Compound; Symmetry; System; Functional; Remark; Result; experimental value
hexagonal Mn3Pt intermetallic; P63/mmc; -; r2SCAN; -; "density ρ 10.27 g/cm^3; E_hull (compound itself excluded from the hull) 24 meV atom⁻¹; E_coh per atom 4.30 eV atom⁻¹; electronic density of states at the Fermi level N(E_F) 0.48 per eV per atom"; -
Nb2Cr4C3; P-3m1; no spin; r2SCAN; -; "density ρ 7.22 g/cm^3; E_coh per atom 5.52 eV atom⁻¹; electronic density of states at the Fermi level N(E_F) 0.415 per eV per atom"; -
Ca2Zn5Ge; P21/m; -; r²SCAN+rVV10; -; "density ρ 5.42 g/cm^3; E_hull (compound itself excluded from the hull) 61 meV atom⁻¹; E_coh per atom 2.46 eV atom⁻¹; electronic density of states at the Fermi level N(E_F) 0.28 per eV per atom"; -
amorphous Ge6Si10Te49Se35; -; -; r²SCAN+rVV10; "a learned potential made the glass; the alloy has partly unmixed"; density ρ 4.78 g/cm^3; -
tetragonal Fe3Ni2 intermetallic; P4/mmm; -; r2SCAN; -; density ρ 8.36 g/cm^3; -
amorphous 36.2Ta2O5·44SiO2·14.2TiO2·5.7Ga2O3; -; -; r²SCAN+rVV10; a learned potential made the glass; "density ρ 5.422 g/cm^3; tensile modulus 84.401 GPa; cation coordination number (mean) 4.880; average distance between bonded atoms 1.851 Å; formation energy per atom (E_form) -2.946 eV atom⁻¹"; -
rhombohedral calcium zirconium arsenide CaZr4As5; R-3m; -; r2SCAN; -; "density ρ 6.06 g/cm^3; E_hull (compound itself excluded from the hull) 25 meV atom⁻¹; E_coh per atom 5.25 eV atom⁻¹; electronic density of states at the Fermi level N(E_F) 0.40 per eV per atom"; -
Co2HfSiGe; P4/mmm; 2 + 2 superlattice; r2SCAN; -; "density ρ 9.705 g/cm^3; mean NN distance 2.364 Å; a-axis lattice constant 3.734 Å; c lattice constant 9.747 Å; avg. distance from Si to its 5 NNs 2.234 Å; avg. distance from Ge to its 5 NNs 2.311 Å"; -
cubic CoBe intermetallic; Pm-3m; NSP calculation; r2SCAN; -; "density ρ 6.65 g/cm^3; E_coh per atom 4.41 eV atom⁻¹; electronic density of states at the Fermi level N(E_F) 1.13 per eV per atom"; CoBe (Pm-3m): density 6.307 g/cm³ (X-ray density)
orthorhombic C4H9NSe3; P212121; -; HSE06+D3; -; "density ρ 2.212 g/cm^3; mean NN distance 1.232 Å; a-axis lattice constant 6.391 Å; lattice constant b 8.343 Å; c lattice constant 17.35 Å; average Se-site bond length (first coordination sphere) 1.696 Å"; -
amorphous Ge7Te20Se73; -; -; r²SCAN+rVV10; a learned potential made the glass; "density ρ 4.623 g/cm^3; tensile modulus 15.090 GPa; ⟨CN⟩ 2.210; average distance between bonded atoms 2.470 Å; formation energy per atom (E_form) 0.039 eV atom⁻¹"; -
ZrTi; P-3m1; 2 + 2 superlattice; PBEsol; -; "density ρ 5.895 g/cm^3; mean NN distance 2.908 Å; a-axis lattice constant 3.037 Å; c lattice constant 9.812 Å; avg. distance from Ti to its 12 NNs 2.972 Å; avg. distance from Zr to its 12 NNs 3.082 Å"; -